At the r²SCAN level, AgVTeO6 (space group P-31c) shows a shear modulus of elasticity of 27.6 GPa, an E of 74.8 GPa, a transverse contraction ratio of 0.36, a crystal density of 5.61 g/cm^3, a modulus of hydrostatic compression of 65.2 GPa and an elastic anisotropy (universal index) of 3.3.